Simulation summary

## Rb2HfO2(OH)2 (C2/m)
r2SCAN shifted to the HSE06 gap results
direct absorption onset at α = 1 μm⁻¹: 5.85 eV
calculated absorption edge offset above Eg: 0.36 eV
direct absorption onset at α = 10 μm⁻¹: 6.36 eV
α at 589 nm (direct transitions only): 0.00 per μm
ideal solar cell efficiency for a 0.5 μm thick absorber with direct absorption only: 0.0 %

## FeCrV2O8 (iron chromium vanadium oxide) (C2/m)
r2SCAN+U shifted to the HSE06 gap results
direct absorption onset at α = 1 μm⁻¹: 3.25 eV
calculated absorption edge offset above Eg: 0.23 eV
direct absorption onset at α = 10 μm⁻¹: 3.56 eV
α at 589 nm (direct transitions only): 0.00 per μm
ideal solar cell efficiency for a 0.5 μm thick absorber with direct absorption only: 3.2 %